Calculated properties

According to GW (G0W0 from HSE06), B3NO6 (#1) has a calculated band gap of 6.2 eV. According to r²SCAN+rVV10, AgAuGa2Se4 (I-4) has an energy above hull of 54 meV/atom, a cohesive energy of 3.41 eV/atom, a density of 6.50 g/cm³ and a formation energy with spin-orbit coupling of -0.424 eV/atom. According to r2SCAN, Ir2Mo (#63) has a mean Bader charge (Mo) of 1.02 e and a mean Bader charge (Ir) of -0.51 e. According to r²SCAN+rVV10, Cs2Se3(010)/BeTe(100) has a work of separation of 0.64 J/m², a shortest distance across of 2.11 Å and an interface dipole of -2.46 eV. According to r2SCAN, LaAgAu4 (F-43m) has a shear modulus of 20.8 GPa, a Young's modulus of 59.0 GPa, a Poisson ratio of 0.41, a density of 14 g/cm³, a hydrostatic bulk modulus of 115 GPa and a universal anisotropy index of 0.03. According to r2SCAN, SnY6Se3S2 (#12) has a colour CIELAB (L*) of 63, a colour CIELAB (a*) of 3, a colour CIELAB (b*) of 7 and a colour CIELAB (C*) of 8. At the r2SCAN level, Mg3SeS2 (Cmcm) shows a calculated band gap of 3.7 eV. At the r²SCAN+rVV10 shifted to the HSE06 gap level, Ag3LaSe3 (#148) shows a calculated onset above band gap of 0.07 eV, an onset of direct absorption at 10 per μm of 2.96 eV, a direct absorption at 589 nm of 2.0 per μm and an efficiency of an ideal solar cell 0.5 μm thick by direct absorption of 23.3 %. According to rev-vdW-DF2, a two-dimensional structure of BiSF (#156) (1L) has a formation energy of -1.2 eV per atom. According to PET-OMat-S+D3(BJ) (machine-learned potential), Sr4TeSe3 (#166) has a shear modulus (Hill average) of 26.89 GPa, a Young's modulus (Hill average) of 66.44 GPa, an elastic constant C11 of 74.51 GPa, an elastic constant C12 of 20.54 GPa, an elastic constant C13 of 29.59 GPa and an elastic constant C33 of 68.25 GPa. According to r2SCAN, V2KSbO8 (#12) has a mean Bader charge (K) of 0.91 e, a mean Bader charge (V) of 2.28 e, a mean Bader charge (Sb) of 3.18 e and a mean Bader charge (O) of -1.08 e. At the r²SCAN with spin–orbit coupling level, electrons in Bi2(SeO3)3 (P21/c) shows a Seebeck coefficient at 900 K (doping 1e+18 per cm³) of -688 μV/K, a Seebeck coefficient at 900 K (doping 1e+19 per cm³) of -490 μV/K, a Seebeck coefficient at 900 K (doping 1e+20 per cm³) of -290 μV/K and a Seebeck coefficient at 900 K (doping 1e+21 per cm³) of -85 μV/K. At the r2SCAN level, Be2SeS (#122) shows an elastic constant (C11) of 149 GPa, an elastic constant (C12) of 57.4 GPa, an elastic constant (C13) of 57.8 GPa, an elastic constant (C33) of 149 GPa, an elastic constant (C44) of 78.7 GPa and an elastic constant (C66) of 78.3 GPa. According to r2SCAN, Sc2LuS3 (#164) has a density of 5.479 g/cm³, a mean distance to the nearest neighbour of 2.622 Å, a lattice constant a of 3.726 Å, a lattice constant c of 9.102 Å and a mean distance from the Lu site to its 6 nearest neighbours of 2.667 Å. According to r2SCAN, Sn2InCa8 (#12) has a net spin moment (with spin-orbit coupling) of 1.65 μB per formula unit. According to r2SCAN, Cu2Th (#191) has a shear modulus of 30.7 GPa, a Young's modulus of 83.8 GPa, a Poisson ratio of 0.36, a density of 10.4 g/cm³, a hydrostatic bulk modulus of 98.8 GPa and a universal anisotropy index of 0.13. At the r²SCAN+D3(BJ)-ATM level, Cd4SSe3 (#12) (remark: doubtful: the average over energy may be far from the value at the Fermi level itself, and can even change the other way) shows a density of states within about 0.4 eV of the Fermi level of 0.218 states/eV per atom. At the r²SCAN+rVV10 level, KZnSb (P63/mmc) (at 300 K) shows a lattice thermal conductivity (a) of 4.2 W/(m K), a lattice thermal conductivity (b) of 4.2 W/(m K) and a lattice thermal conductivity (c) of 1.0 W/(m K). According to r²SCAN with HSE06 band edges, Mg-site Al (Al_Mg) in Nb2Mg3O8 (#64) (Wyckoff position 8e (0.25, 0.13, 0.25), at the chemical potential limit most favorable to the defect) (remark: further charges may be stable) has a formation energy with Fermi level in mid gap of -0.19 eV. According to r2SCAN, CrAsTe (Pca21) has an energy above hull of 6 meV/atom, a cohesive energy of 3.22 eV/atom, a density of 6.45 g/cm³ and a formation energy with spin-orbit coupling of -0.336 eV/atom. At the r2SCAN level, Ho2Al3Si2 (C2/m) shows a field gradient Vzz (Si) of 2.00 ×10²¹ V/m² and a field gradient's asymmetry (Si) of 0.60. At the r2SCAN level, Zr2CeN4 (#166) shows a field gradient Vzz (Ce) of 17.3 ×10²¹ V/m², a field gradient's asymmetry (Ce) of 0.00, a field gradient Vzz (Zr) of 7.70 ×10²¹ V/m², a field gradient's asymmetry (Zr) of 0.00, a quadrupole coupling size (Zr) of 32.8 MHz and a highest NQR line (Zr) of 9.83 MHz. According to HSE06 with spin–orbit coupling, 2H-LiNbS2 (P63/mmc) has a undoped conductivity over relaxation time (600 K) of 0.00012 ×10¹⁸ per Ω m s and a undoped conductivity over relaxation time (900 K) of 0.0088 ×10¹⁸ per Ω m s. At the LDA level, PtSn2S3Se3 (#156) (ε = +2.4% along [0001], all other strain components zero) shows a calculated band gap of 0.2 eV.